Calculated properties

GGA-PBEsol gives monoclinic Nb<sub>2</sub>VCN<sub>2</sub> in Cm a bulk resistivity at room temperature of 27.9 μΩ·cm.
r²SCAN gives Sc2Ti2N3 in C2/m a bulk resistivity at room temperature of 44.0 μΩ·cm.
r²SCAN gives cubic LiBa<sub>2</sub>NbO<sub>6</sub> in Fm-3m (remark: doubtful: a missing or small moment may come from starting with too little spin, or none) a bulk resistivity at room temperature of 195.5 μΩ·cm.
GGA-PBEsol gives cubic IrCoAl<sub>2</sub> in Fm-3m a bulk resistivity at room temperature of 4.7 μΩ·cm.